{"compound": "zirconium digermanide (ZrGe2)", "space_group": "Fddd", "method": "DFT-r2SCAN", "Im ε_inter at ħω = 0.5 eV": 34, "Im ε_inter at ħω = 0.75 eV": 40, "Im ε_inter at ħω = 1 eV": 33, "Im ε_inter at ħω = 1.25 eV": 27, "Im ε_inter at ħω = 1.5 eV": 28, "Im ε_inter at ħω = 2 eV": 24}
{"compound": "LuSnSbO6", "space_group": "P312", "method": "DFT-r2SCAN", "magnitude of e²qQ/h at the O site [MHz]": 5.47, "maximum oxygen nuclear quadrupole resonance (NQR) frequency [MHz]": 1.55}
{"compound": "LiCrUSe4", "space_group": "Imma", "method": "DFT-r2SCAN", "Cr-projected spin moment magnitude from a calculation with spin-orbit coupling [Bohr magnetons]": 3.00, "U-projected spin moment magnitude from a calculation with spin-orbit coupling [Bohr magnetons]": 1.91, "net spin moment with SOC [μB per formula unit]": 4.92}
{"compound": "Y2RhPd3Ga4", "space_group": "P-4m2", "method": "DFT-r2SCAN", "bulk elastic modulus [GPa]": 125}